DFT-r2SCAN gives CuAlTeSe (I2₁2₁2₁, no. 24) a cV(298 K) of 0.313 J g⁻¹ K⁻¹. r2SCAN+rVV10 gives a bilayer with PbBi₂Te₄ on top of ZrNCl an adhesion energy of 12.2 meV/Å², an interlayer spacing of 3.58 Å and an interface dipole of 0.0717 eV. r2SCAN+rVV10 predicts that tetragonal CHN (I4mm, no. 107) has a calculated Eg of 7.15 eV. DFT-r2SCAN predicts that VO₂F (Cc, no. 9) has an Eg (r2SCAN, no SOC) of 2.01 eV. DFT-HSE06 predicts that LaBiO₂S (P2₁/m, no. 11) has a calculated Eg of 3.40 eV. r2SCAN+rVV10 gives the ZnSnSb₂ (101)/CdSnAs₂ (101) interface, lattice match 2 an interface separation work (W_sep) of 1.32 J m⁻² and a minimum distance across the interface of 2.45 Å. r2SCAN with HSE06 band edges predicts that manganese at the gallium position in ordered Ga₀.₅Al₀.₅N (I4̄2d, no. 122) (optimal growth conditions for forming the defect) has a formation energy at the VBM for charge state -1 of 3.67 eV. r2SCAN+U+rVV10 gives Fe₂Sb₂O(CO₂)₂F₁₄ (P1, no. 1) a calculated Eg of 2.80 eV.